Simulation summary

Compound & Symmetry & Functional & Inverse volume compressibility [GPa] \\
\hline
SnP$_2$O$_7$ & #14 & r2SCAN meta-GGA & 43.5 \\
NiPt6Zn5 & Immm & r2SCAN meta-GGA & 197 \\
CoP$_2$O$_7$ & #2 & r²SCAN+U & 23.8 \\
orthorhombic PdS$_2$ & - & r²SCAN+rVV10 & 34.7 \\
Ag$_2$CdGeTe$_2$Se$_2$ & #5 & r²SCAN+rVV10 & 42.5 \\
M'-type LuTaO$_4$ & - & r2SCAN meta-GGA & 114 \\
Cs$_3$Ba$_4$(CO$_3$)$_3$F$_5$ & #186 & r2SCAN meta-GGA & 42.2 \\
TaNb$_3$V$_4$O$_{20}$ & #6 & r2SCAN meta-GGA & 116 \\
Ba$_5$Sr$_3$ & #65 & r2SCAN meta-GGA & 10.0 \\
YBiO$_4$ & #13 & r2SCAN meta-GGA & 125 \\
WPt$_{12}$Al$_3$ & #123 & r2SCAN meta-GGA & 251 \\
SrCaAu2Ge2 & P-3m1 & r2SCAN meta-GGA & 53.3 \\